NaLiO2 [P-6m2] | OFR2 | volume of the conventional unit cell 43.16 Å³ | number of formula units Z 1 | volume per atom 10.79 Å³
rock-salt lanthanum arsenide [Fm-3m] | DFT (LDA) | cell volume V 223.3 Å³ | number of atoms in the cell 8
Cs2Cd2Te3 [P212121] | r2SCAN+rVV10 | unit cell volume 1151 Å³ | number of formula units Z 4 | volume per atom 41.09 Å³
La3Ga5TaO14 [P321] | DFT (r2SCAN) | unit cell volume (23 atoms) 307.5 Å³
Ba7Ga2Bi [Cmc21] | r2SCAN+rVV10 | cell volume V (Z = 4) 1852 Å³ | volume per atom 46.30 Å³
ThIrCu [P-6m2] | r2SCAN+rVV10 | cell volume V 59.88 Å³ | number of formula units Z 1 | volume per atom 19.96 Å³
Ta3Re [Fm-3m] | DFT (r2SCAN) | volume of the unit cell 270.4 Å³ | number of atoms in the cell 16
SbAs3N4O4 [P1] | DFT-PBEsol | cell volume 194.1 Å³ | number of formula units Z 1 | volume per atom 16.17 Å³
SnSi3O8 [C2] | DFT-PBEsol | conventional cell volume 375.2 Å³ | number of atoms in the cell 24 | volume per atom 15.63 Å³
B3S3Br3 [P21/c] | r2SCAN+rVV10 | unit-cell volume (36 atoms) 884.9 Å³ | volume per atom 24.58 Å³
Mg4AsI5 [P-62m] | DFT-PBEsol | unit-cell volume 350.0 Å³ | number of formula units Z 1
Sc4AlN5 [I4/m] | DFT-PBEsol | unit cell volume 212.9 Å³ | number of formula units Z 2 | volume per atom 10.65 Å³
Cd2Cu3Ga [P63/mmc] | DFT (r2SCAN) | unit cell volume (12 atoms) 178.0 Å³
In3GaP2As2 [Amm2] | hybrid DFT (HSE06) | volume of the conventional unit cell 410.1 Å³ | number of atoms in the cell 16
TiMoMn2Si2 [Pmc21] | DFT (r2SCAN) | unit cell volume 161.4 Å³ | number of formula units Z 2
Sc6Fe5Al7 [P63/mcm] | DFT (r2SCAN) | cell volume V (36 atoms) 594.7 Å³ | volume per atom 16.52 Å³